Compound & Space group & Case & Theory & Remark & Result & experiment \\
\hline
TiMo3Si2C6 & P3m1 & uniaxially strained by -1.5% along [0001] & r2SCAN-L & - & electronic density of states near the Fermi level (within about 0.4 eV) 0.450 states/eV per atom; energy difference ΔE with respect to the unstrained lattice 2.649 meV atom⁻¹; uniaxial stress σ (positive in tension) -4.630 GPa & - \\
ScGe2 & Cmcm & at 600 K & r2SCAN & - & median vg (heat carriers, highest-κ direction) 2.2 km s⁻¹; median lifetime of the phonons responsible for heat conduction along the easiest heat-flow direction 4.3 ps & - \\
GdNiGeSi & Cmcm & - & r2SCAN & - & electric field gradient Vzz at Gd 6.17 ×10²¹ V/m²; EFG asymmetry parameter η at the Gd site 0.66; absolute value of the nuclear quadrupole coupling constant of gadolinium 190 MHz; highest zero-field quadrupole resonance frequency of the Gd nuclei 101 MHz; electric field gradient Vzz at Ni -0.67 ×10²¹ V/m²; EFG asymmetry parameter η at the Ni site 0.07 & - \\
orthorhombic ZnSiN2 & Pna21 & temperature: 300, grain: 20 & PBEsol & - & largest eigenvalue of the κl tensor at 300 K (Peierls–Boltzmann equation, DFT-PBEsol) 60.03 W/m·K; average lattice thermal conductivity of the isotopically pure crystal at 300 K (BTE, PBEsol) 54.66 W/m·K; PBEsol-BTE ratio of four-phonon to total scattering for heat-transporting modes at T = 300 K 4.4 %; phonon mean free path at 50% cumulative lattice thermal conductivity at 300 K (BTE, PBEsol) 713.1 nm; PBEsol lattice thermal conductivity κa at T = 300 K from the Peierls–Boltzmann equation 47.55 W/m·K; PBEsol phonon thermal conductivity in the b direction at 300 K from Boltzmann transport theory 50.91 W/m·K & - \\
LuHfTaO6 & P42nm & - & r2SCAN+D3(BJ)-ATM & - & softest optical mode frequency at q = 0 (negative if unstable) 67.00 1/cm; average electronic part of the relative permittivity 4.499; n∞ (orientational average) 2.121; linear birefringence (e-ray index minus o-ray index) 0.102 & - \\
BaAuGa3 & Cmcm & - & r2SCAN & - & electric field gradient Vzz at Ba 3.69 ×10²¹ V/m²; EFG asymmetry parameter η at the Ba site 0.08; absolute value of the nuclear quadrupole coupling constant of barium 21.0 MHz; highest zero-field quadrupole resonance frequency of the Ba nuclei 10.5 MHz & - \\
Sc3ZrRh4 & R-3m & - & r2SCAN & - & incompressibility 154 GPa & - \\
Cs3Ba2PuO6 & C2/m & - & r2SCAN+U & - & energy above hull (E_hull) 0.0 meV atom⁻¹; calculated density 6.45 g/cm³ & - \\
Ge7Si5 & Pm & neutral Ge monovacancy (site 1 of 7), 24-atom host supercell, Ge-rich regime & vdW-DF-cx & doubtful: it includes the strain energy of another functional's geometry & formation energy 2.54 eV & - \\
MnBr2 & R3m & - & r2SCAN+U+rVV10 & - & calculated density 4.29 g/cm³ & MnBr2 (P-3m1): density = 4.385 g/cm³ (298 K, specific gravity 25/4 C) \\
MgCdHg2Se4 & I-42m & +3% biaxial strain in the (110) plane, other dimensions held & HSE06 & - & calculated min. direct gap 0.881 eV; energy difference ΔE with respect to the unstrained lattice 16.61 meV atom⁻¹; average in-plane stress (σxx + σyy)/2 (tensile > 0) 2.991 GPa & - \\
CoCuSn4 & P4/mmm & - & r2SCAN & - & electron occupation of the 5p subshell per tin atom 2.7; occupied Sn 5p band centre relative to EF -3.78 eV & - \\